AlBAs2 (space group P-4m2), -0.5% uniaxial strain along [100]
functional: optB88-vdW
V/N: 18.6 Å³ per atom

NiAs-type PdTe, -3.6% [0001] uniaxial strain
functional: PET-OMat-S (machine-learned potential)
E_strained − E_unstrained: 8.775 meV atom⁻¹
stress along the uniaxial loading direction (positive for tension): -3.690 GPa